Q: What does r2SCAN meta-GGA give for CuNb₆Ni [#139]?
A: The electrons per atom (filled shells, Nb 4d) is 4.3, the band centre from the Fermi level (filled shells, Nb 4d) is -2.00 eV, the electrons per atom (filled shells, Ni 3d) is 8.7, the band centre from the Fermi level (filled shells, Ni 3d) is -2.09 eV, the electrons per atom (filled shells, Cu 3d) is 9.6 and the band centre from the Fermi level (filled shells, Cu 3d) is -3.46 eV.

Q: What does r2SCAN meta-GGA give for Zr6BBi2 [P-62m]?
A: The electrons per atom (filled shells, Bi 6p) is 3.6 and the band centre from the Fermi level (filled shells, Bi 6p) is -3.61 eV.

Task: estimate the r2SCAN meta-GGA result for Sc3Se3S [I4132].
Answer: electrons per atom (filled shells, Sc 3d) 1.8, electrons per atom (filled shells, Se 4p) 4.7, band centre from the Fermi level (filled shells, Se 4p) -3.74 eV, electrons per atom (filled shells, S 3p) 4.8 and band centre from the Fermi level (filled shells, S 3p) -5.38 eV

Q: What does r2SCAN+rVV10 give for Br₃FPb₂ [#12]?
A: The electrons per atom (filled shells, Pb 6s) is 2.0, the band centre from the valence band top (filled shells, Pb 6s) is -6.21 eV, the electrons per atom (filled shells, Pb 6p) is 1.0, the band centre from the valence band top (filled shells, Pb 6p) is -2.70 eV, the electrons per atom (filled shells, Br 4p) is 5.4 and the band centre from the valence band top (filled shells, Br 4p) is -1.56 eV.

Task: estimate the r2SCAN+rVV10 result for cubic Cl₆Cs₂NaSb.
Answer: electrons per atom (filled shells, Cs 5p) 6.0, band centre from the valence band top (filled shells, Cs 5p) -7.10 eV, electrons per atom (filled shells, Sb 5s) 2.0, band centre from the valence band top (filled shells, Sb 5s) -6.96 eV, electrons per atom (filled shells, Sb 5p) 1.9 and electrons per atom (filled shells, Cl 3p) 5.6

Q: What does r2SCAN meta-GGA give for FeNb₂Pt₉ [#123]?
A: The electrons per atom (filled shells, Nb 4d) is 4.0, the band centre from the Fermi level (filled shells, Nb 4d) is -4.22 eV, the electrons per atom (filled shells, Fe 3d) is 6.4, the band centre from the Fermi level (filled shells, Fe 3d) is -3.76 eV, the electrons per atom (filled shells, Pt 5d) is 8.9 and the band centre from the Fermi level (filled shells, Pt 5d) is -4.09 eV.

Q: What does r2SCAN meta-GGA give for Ba6Ga3O [P21]?
A: The electrons per atom (filled shells, Ba 5p) is 5.9, the band centre from the Fermi level (filled shells, Ba 5p) is -14.23 eV, the electrons per atom (filled shells, Ga 4s) is 1.6, the band centre from the Fermi level (filled shells, Ga 4s) is -5.53 eV, the electrons per atom (filled shells, Ga 4p) is 3.0 and the band centre from the Fermi level (filled shells, Ga 4p) is -0.88 eV.

Q: What does r2SCAN+rVV10 give for KNaHfCl6 [P-31c]?
A: The electrons per atom (filled shells, K 3p) is 6.0, the band centre from the valence band top (filled shells, K 3p) is -10.88 eV, the electrons per atom (filled shells, Hf 5d) is 2.4, the electrons per atom (filled shells, Cl 3p) is 5.5 and the band centre from the valence band top (filled shells, Cl 3p) is -1.12 eV.

Task: estimate the r2SCAN meta-GGA result for Sc4AuC2As [P-6m2].
Answer: electrons per atom (filled shells, Sc 3d) 1.7, electrons per atom (filled shells, Au 5d) 9.7, band centre from the Fermi level (filled shells, Au 5d) -5.07 eV, electrons per atom (filled shells, C 2p) 3.5, band centre from the Fermi level (filled shells, C 2p) -2.16 eV and electrons per atom (filled shells, As 4s) 1.6

Task: estimate the r2SCAN+U result for CaCoO₄Sn [#74].
Answer: electrons per atom (filled shells, O 2p) 5.2 and band centre from the valence band top (filled shells, O 2p) -2.81 eV

Task: estimate the r2SCAN meta-GGA result for Ag₂Ba₆PdRh [#14].
Answer: electrons per atom (filled shells, Ag 4d) 9.9 and band centre from the Fermi level (filled shells, Ag 4d) -4.83 eV

Task: estimate the r2SCAN+rVV10 result for GeIn₄MgSe₈ [#160].
Answer: electrons per atom (filled shells, In 5s) 1.0, band centre from the Fermi level (filled shells, In 5s) -6.63 eV, electrons per atom (filled shells, In 5p) 1.6, electrons per atom (filled shells, Ge 4s) 1.9, band centre from the Fermi level (filled shells, Ge 4s) -6.40 eV and electrons per atom (filled shells, Ge 4p) 1.9

Task: estimate the r2SCAN meta-GGA result for NiRh₄SnZn₂ [#123].
Answer: electrons per atom (filled shells, Sn 5s) 1.3, band centre from the Fermi level (filled shells, Sn 5s) -8.78 eV, electrons per atom (filled shells, Sn 5p) 2.8 and band centre from the Fermi level (filled shells, Sn 5p) -4.58 eV

Task: estimate the r2SCAN meta-GGA result for Sc2W3O12 [P2/c].
Answer: electrons per atom (filled shells, Sc 3d) 1.1, band centre from the valence band top (filled shells, Sc 3d) -2.89 eV, electrons per atom (filled shells, W 5d) 3.0, band centre from the valence band top (filled shells, W 5d) -4.00 eV, electrons per atom (filled shells, O 2p) 4.8 and band centre from the valence band top (filled shells, O 2p) -2.28 eV

Q: What does r2SCAN+rVV10 give for Ba₂S₄SrY [#10]?
A: The electrons per atom (filled shells, Ba 5p) is 6.0, the band centre from the Fermi level (filled shells, Ba 5p) is -14.37 eV, the electrons per atom (filled shells, Y 4d) is 1.9, the electrons per atom (filled shells, S 3p) is 5.2 and the band centre from the Fermi level (filled shells, S 3p) is -4.18 eV.

Q: What does r2SCAN meta-GGA give for AgAu₈Ga₆ [#148]?
A: The electrons per atom (filled shells, Ga 4p) is 2.2 and the band centre from the Fermi level (filled shells, Ga 4p) is -3.90 eV.

Q: What does r2SCAN+rVV10 give for C₄H₈BrNO₂ [#19]?
A: The electrons per atom (filled shells, C 2p) is 2.6, the band centre from the valence band top (filled shells, C 2p) is -5.05 eV, the electrons per atom (filled shells, H 1s) is 0.6, the band centre from the valence band top (filled shells, H 1s) is -5.52 eV, the electrons per atom (filled shells, O 2p) is 4.4 and the band centre from the valence band top (filled shells, O 2p) is -3.64 eV.

Task: estimate the r2SCAN meta-GGA result for Al₁₀Fe₂Yb [#63].
Answer: electrons per atom (filled shells, Yb 5d) 2.3, band centre from the Fermi level (filled shells, Yb 5d) -3.33 eV, electrons per atom (filled shells, Yb 4f) 13.7, band centre from the Fermi level (filled shells, Yb 4f) -0.41 eV, electrons per atom (filled shells, Fe 3d) 7.1 and band centre from the Fermi level (filled shells, Fe 3d) -1.67 eV

Q: What does r2SCAN meta-GGA give for Cu2Mn3TiS8 [R-3m]?
A: The electrons per atom (filled shells, S 3p) is 4.8 and the band centre from the Fermi level (filled shells, S 3p) is -3.83 eV.

Task: estimate the r2SCAN meta-GGA result for As₂Si₂Zr₅ [#64].
Answer: electrons per atom (filled shells, As 4p) 3.7 and band centre from the Fermi level (filled shells, As 4p) -3.75 eV

Q: What does r2SCAN+U give for Fr₄Np₃O₁₇Si₄ [#12]?
A: The electrons per atom (filled shells, O 2p) is 4.9 and the band centre from the valence band top (filled shells, O 2p) is -3.26 eV.

Q: What does r2SCAN meta-GGA give for Al₃Ir₄Mn [#47]?
A: The electrons per atom (filled shells, Mn 3d) is 5.5, the band centre from the Fermi level (filled shells, Mn 3d) is -3.03 eV, the electrons per atom (filled shells, Ir 5d) is 8.2, the band centre from the Fermi level (filled shells, Ir 5d) is -3.61 eV, the electrons per atom (filled shells, Al 3p) is 2.2 and the band centre from the Fermi level (filled shells, Al 3p) is -5.12 eV.

Q: What does r2SCAN meta-GGA give for NiSi₃Zr₃ [#12]?
A: The electrons per atom (filled shells, Zr 4d) is 3.2, the band centre from the Fermi level (filled shells, Zr 4d) is -2.27 eV, the electrons per atom (filled shells, Ni 3d) is 8.9, the band centre from the Fermi level (filled shells, Ni 3d) is -2.45 eV, the electrons per atom (filled shells, Si 3p) is 3.0 and the band centre from the Fermi level (filled shells, Si 3p) is -3.55 eV.

Task: estimate the r2SCAN+rVV10 result for BiBr₆KTl₂ [#146].
Answer: electrons per atom (filled shells, K 3p) 6.0, band centre from the valence band top (filled shells, K 3p) -12.13 eV, electrons per atom (filled shells, Tl 6s) 2.0, band centre from the valence band top (filled shells, Tl 6s) -3.24 eV, electrons per atom (filled shells, Tl 6p) 0.8 and electrons per atom (filled shells, Bi 6s) 2.0

Task: estimate the r2SCAN+rVV10 result for C₂H₄N₂O₄ [#2].
Answer: electrons per atom (filled shells, N 2p) 2.6 and band centre from the valence band top (filled shells, N 2p) -5.75 eV

Task: estimate the r2SCAN+rVV10 result for Zn3Te2Se [Cc].
Answer: electrons per atom (filled shells, Se 4p) 5.2 and band centre from the valence band top (filled shells, Se 4p) -2.98 eV

Task: estimate the r2SCAN+rVV10 result for C₁₈H₁₈Bi₂Br₆S₄ [#2].
Answer: electrons per atom (filled shells, S 3p) 4.0, electrons per atom (filled shells, Br 4p) 5.4 and band centre from the valence band top (filled shells, Br 4p) -2.05 eV

Q: What does r2SCAN meta-GGA give for Ni₂Sb₂ScZr [#122]?
A: The electrons per atom (filled shells, Sb 5s) is 1.5, the band centre from the Fermi level (filled shells, Sb 5s) is -11.11 eV, the electrons per atom (filled shells, Sb 5p) is 3.8 and the band centre from the Fermi level (filled shells, Sb 5p) is -4.50 eV.

Task: estimate the r2SCAN meta-GGA result for AgMoO₄Rb [#11].
Answer: electrons per atom (filled shells, Rb 4p) 6.0, band centre from the valence band top (filled shells, Rb 4p) -9.44 eV, electrons per atom (filled shells, Ag 4d) 9.8, band centre from the valence band top (filled shells, Ag 4d) -1.63 eV, electrons per atom (filled shells, Mo 4d) 3.5 and band centre from the valence band top (filled shells, Mo 4d) -4.50 eV

Task: estimate the r2SCAN meta-GGA result for C₃Ge₃Mo₂Nb₄ [#15].
Answer: electrons per atom (filled shells, Nb 4d) 4.1, band centre from the Fermi level (filled shells, Nb 4d) -3.54 eV, electrons per atom (filled shells, Mo 4d) 5.2, band centre from the Fermi level (filled shells, Mo 4d) -3.49 eV, electrons per atom (filled shells, Ge 4s) 1.4 and band centre from the Fermi level (filled shells, Ge 4s) -9.15 eV

Task: estimate the r2SCAN meta-GGA result for CuMgZr [#189].
Answer: electrons per atom (filled shells, Zr 4d) 3.4, band centre from the Fermi level (filled shells, Zr 4d) -1.55 eV, electrons per atom (filled shells, Cu 3d) 9.7 and band centre from the Fermi level (filled shells, Cu 3d) -3.36 eV

Task: estimate the r2SCAN meta-GGA result for AlC₂Mn₂Ti [#194].
Answer: electrons per atom (filled shells, Ti 3d) 2.9, band centre from the Fermi level (filled shells, Ti 3d) -3.57 eV, electrons per atom (filled shells, Mn 3d) 5.7, band centre from the Fermi level (filled shells, Mn 3d) -2.93 eV, electrons per atom (filled shells, Al 3p) 2.4 and band centre from the Fermi level (filled shells, Al 3p) -3.59 eV